Computed values

crystal	symmetry	system	method	result
LaAgO3	Pbcm	-	DFT (r2SCAN)	hull distance 0.0 meV per atom; energy of cohesion 5.06 eV atom⁻¹; mass per unit volume 6.53 g cm⁻³
CoI3	R-3	at p = 1.5 GPa	vdW-DF-cx	lowest zone-centre optic mode frequency (negative when imaginary) 69.37 cm⁻¹
Ba3Al3N5	P-1	-	DFT (r2SCAN)	modulus of rigidity 46.5 GPa; elastic modulus 121 GPa; transverse contraction ratio 0.30; mass per unit volume 5.24 g cm⁻³; bulk modulus of elasticity 102 GPa; Ranganathan–Ostoja-Starzewski anisotropy index 1.3
FeCrN2	I-42d	-	hybrid DFT (HSE06)	theoretical energy gap for one spin direction 2.45 eV
La3Ag2Sn	Cmmm	-	DFT (r2SCAN)	average atomic basin volume of lanthanum from Bader analysis 25.4 Å³; average atomic basin volume of silver from Bader analysis 30.5 Å³; average atomic basin volume of tin from Bader analysis 36.7 Å³
C12H14Br2N2Zn	C2/c	-	r²SCAN+rVV10	n(N 2p) per atom summed over filled states 4.1; band center ε_2p − E_VBM of occupied N states -6.13 eV; n(H 1s) per atom summed over filled states 0.6; band center ε_1s − E_VBM of occupied H states -5.82 eV; n(Zn 3d) per atom summed over filled states 10; band center ε_3d − E_VBM of occupied Zn states -5.61 eV
MgAg6Zn2	C2/c	-	DFT (r2SCAN)	average atomic basin volume of magnesium from Bader analysis 6.1 Å³; average atomic basin volume of silver from Bader analysis 19.5 Å³; average atomic basin volume of zinc from Bader analysis 13.8 Å³
Rb2Ag3Cl5	C2/m	-	r²SCAN+rVV10	average atomic basin volume of rubidium from Bader analysis 26.5 Å³; average atomic basin volume of silver from Bader analysis 19.5 Å³; average atomic basin volume of chlorine from Bader analysis 29.2 Å³